First-principles data

Crystal & Functional & Remark & Result \\
\hline
cubic HoTl (110)/tetragonal thallium monoselenide (211) interface & r2SCAN+rVV10 & this method failed a lab check: work of separation & ideal work of separation 2.37 J/m2 \\
trigonal magnesium bromide (0001)/orthorhombic dicalcium silicate (100) interface & r2SCAN+rVV10 & - & ideal work of separation 0.258 J/m2; shortest interfacial contact distance 2.99 Å; dipole-induced potential shift at the interface 0.165 eV \\
trigonal hafnium ditelluride (0001)/body-centered cubic tungsten (110) interface, fit 3 & r2SCAN+rVV10 & - & ideal work of separation 1.32 J/m2; shortest interfacial contact distance 2.73 Å; contact potential difference V_CPD -0.0798 eV \\
tin (100) on a TaN-ended ε-TaN-type tantalum nitride (112̄1) substrate & r2SCAN+rVV10 & - & ideal work of separation 1.79 J/m2; work of adhesion (capped at twice the metal surface energy) 1.19 J/m2; contact angle (CA) 0 degrees; interfacial distance 2.51 Å \\
3C-Ag (110)/rhombohedral KDyS₂ (101̄4) interface & r2SCAN+rVV10 & this method failed a lab check: work of separation & ideal work of separation 0.934 J/m2 \\
orthorhombic perovskite yttrium scandate (110)/orthorhombic Sr₂Sn (100) interface & r2SCAN+rVV10 & - & ideal work of separation 1.68 J/m2; shortest interfacial contact distance 2.36 Å; dipole-induced potential shift at the interface -0.393 eV \\
cubic scandium antimonide (100)/monoclinic Bi₂Se₃O₁₀ (111̄) interface & r2SCAN+rVV10 & this method failed a lab check: work of separation & ideal work of separation 0.849 J/m2 \\
titanium nitride (001) on a TaN-ended ε-TaN-type tantalum nitride (112̄1) substrate & r2SCAN+rVV10 & - & ideal work of separation 2.59 J/m2; work of adhesion (capped at twice the metal surface energy) 2.59 J/m2; contact angle (CA) 63 degrees; interfacial distance 2.17 Å \\
tetragonal cesium azide (112)/tetragonal lead tetrafluoride (001) interface & r2SCAN+rVV10 & - & ideal work of separation 0.50 J/m2; shortest interfacial contact distance 2.88 Å; dipole-induced potential shift at the interface -3.53 eV \\
trigonal Ni₂In₃ (101̄0)/orthorhombic nickel germanide (011) interface & r2SCAN+rVV10 & - & ideal work of separation 2.57 J/m2; shortest interfacial contact distance 2.18 Å; contact potential difference V_CPD -0.49 eV \\
orthorhombic Ba₂ZnSb₂ (010)/trigonal cadmium metaarsenate (101̄0) interface & r2SCAN+rVV10 & - & ideal work of separation 1.04 J/m2; shortest interfacial contact distance 2.65 Å; dipole-induced potential shift at the interface -3.02 eV \\
B2 TmTl (111)/trigonal SrMg₂Sb₂ (0001) interface & r2SCAN+rVV10 & this method failed a lab check: work of separation & ideal work of separation 1.32 J/m2 \\
orthorhombic Cs₂Se₃ (010)/cubic gallium arsenide (100) interface & r2SCAN+rVV10 & - & ideal work of separation 0.511 J/m2; shortest interfacial contact distance 2.44 Å; dipole-induced potential shift at the interface -2.24 eV \\
Pmmn Ag3Sn(001) on Fm-3m ZrN(100) & r2SCAN+rVV10 & - & ideal work of separation 1.53 J/m2; shortest interfacial contact distance 2.82 Å; contact potential difference V_CPD 2.26 eV \\
antiferroelectric lead zirconate (011)/orthorhombic germanium selenide (100) interface & r2SCAN+rVV10 & - & ideal work of separation 0.512 J/m2; shortest interfacial contact distance 1.89 Å; dipole-induced potential shift at the interface -0.690 eV \\
tetragonal diplatinum silicide (101)/hexagonal indium nitride (101̄0) interface & r2SCAN+rVV10 & this method failed a lab check: work of separation & ideal work of separation 2.34 J/m2 \\
Fm-3m CaF2(111) on I41/a CaZnF4(112) & r2SCAN+rVV10 & - & ideal work of separation 1.14 J/m2; shortest interfacial contact distance 2.01 Å; dipole-induced potential shift at the interface -0.809 eV \\
I-42d ZnSnP2(110) on P-4m2 AlInP2(100) [zincblende (110)] & r2SCAN+rVV10 & - & ideal work of separation 2.04 J/m2; shortest interfacial contact distance 2.36 Å; dipole-induced potential shift at the interface -0.00146 eV \\
half-Heusler YNiSb (110)/tetragonal BST50 (100) [perovskite (110)] interface & r2SCAN+rVV10 & - & ideal work of separation 1.61 J/m2; shortest interfacial contact distance 1.97 Å; dipole-induced potential shift at the interface -0.06 eV \\
orthorhombic tin tungstate (010)/rhombohedral iridium trifluoride (011̄2) interface & r2SCAN+rVV10 & - & ideal work of separation 1.70 J/m2; shortest interfacial contact distance 2.20 Å \\
cubic vanadium nitride (100)/monoclinic Sr₂Ru₃O₁₀ (110) interface & r2SCAN+rVV10 & - & ideal work of separation 3.45 J/m2; shortest interfacial contact distance 1.67 Å; contact potential difference V_CPD -1.73 eV \\
rhombohedral KLaO₂ (0001)/hexagonal molybdenum disulfide (0001) interface & r2SCAN+rVV10 & - & ideal work of separation 0.31 J/m2; shortest interfacial contact distance 3.18 Å; dipole-induced potential shift at the interface -2.78 eV \\
cubic vanadium dihydride (111)/orthorhombic molybdenum digermanide (100) interface & r2SCAN+rVV10 & - & ideal work of separation 1.88 J/m2; shortest interfacial contact distance 1.89 Å; contact potential difference V_CPD -0.34 eV \\
orthorhombic barium zinc fluoride (010)/cubic indium phosphide (110) interface & r2SCAN+rVV10 & - & ideal work of separation 0.690 J/m2; shortest interfacial contact distance 2.33 Å; dipole-induced potential shift at the interface -1.15 eV \\